## LaAlSeS (Pm)
r2SCAN results
hole mass (harmonic mean over directions): 0.361 m_e

## Na2TeCl4I2 (I4/m)
HSE06 results
remark: doubtful
hole mass (harmonic mean over directions): 0.199 m_e

## PdLiNaF6 (P312)
PBEsol results
remark: doubtful
hole mass (harmonic mean over directions): 6.068 m_e

## Bi2Ge2O7 (Fd-3m), +2.4% uniaxial strain along [001], other dimensions held
r2SCAN results
hole mass (harmonic mean over directions): 2.591 m_e
energy relative to the unstrained cell: 6.226 meV/atom
uniaxial stress, positive in tension: 7.264 GPa